DFT results

## rock salt zirconium nitride (space group Fm-3m, #225)
PBE results
volume of the conventional unit cell (8 atoms): 96.97 Å³

## GePbCSn (space group Pmm2)
PBE results
volume of the conventional unit cell (Z = 1): 96.75 Å³
volume per atom: 24.19 Å³

## Al3AsSb2 (space group Imm2, #44)
LDA results
volume of the conventional unit cell (12 atoms): 318.4 Å³
volume per atom: 26.53 Å³

## barium magnesium silver silicide (BaMg2AgSi) (space group I4mm, #107)
PET-OMAD-S (machine-learned potential) results
volume of the conventional unit cell (Z = 2): 244.9 Å³

## scandium gallium nitride (Sc3Ga2N5) (space group I4/mmm, #139)
PBEsol results
volume of the conventional unit cell: 212.3 Å³
number of formula units Z: 2

## rock salt strontium sulfide
PBE results
volume of the conventional unit cell: 222.7 Å³
number of formula units Z: 4

## CaIrOS2 (space group Cmcm, #63)
PBEsol results
volume of the conventional unit cell (20 atoms): 315.3 Å³
volume per atom: 15.77 Å³

## tantalum vanadium nitride (TaV2N3) (space group P-6m2, #187)
r²SCAN results
volume of the conventional unit cell: 55.98 Å³
number of formula units Z: 1

## platinum oxide (Pt5O8) (space group F-43m, #216)
PET-OMat-S (machine-learned potential) results
volume of the conventional unit cell: 726.5 Å³
number of formula units Z: 4

## CuAu-ordered Ga2PAs (space group P-4m2)
PBEsol results
volume of the conventional unit cell: 85.32 Å³
number of atoms in the cell: 4

## CaZn2 (space group P63/mmc)
PET-OMat-S (machine-learned potential) results
volume of the conventional unit cell (12 atoms): 244.5 Å³

## intermetallic Re2Al (space group I4/mmm, #139)
r²SCAN+rVV10 results
volume of the conventional unit cell (6 atoms): 84.60 Å³
volume per atom: 14.10 Å³

## nickel boride (NiB12) (space group R-3m, #166)
r²SCAN results
volume of the conventional unit cell (hexagonal axes, 39 atoms): 278.5 Å³

## InBr2 (space group C2/m)
r²SCAN+D3(BJ) results
volume of the conventional unit cell: 424.3 Å³
number of formula units Z: 4

## Y4ZrNi25 (space group Cmmm)
PBE results
volume of the conventional unit cell: 801.6 Å³
number of formula units Z: 2

## ZrMnIn3 (space group P2/m)
PBEsol results
remark: not the ground state
volume of the conventional unit cell: 201.1 Å³
number of atoms in the cell: 10